Computed values

| Formula | Space group | Functional | Magnetic moment [μ_B/atom] |
|---|---|---|---|
| CrSiAsO | P4/nmm | r2SCAN meta-GGA | 0.00 |
| defect chalcopyrite mercury gallium selenide | - | r2SCAN meta-GGA | 0.00 |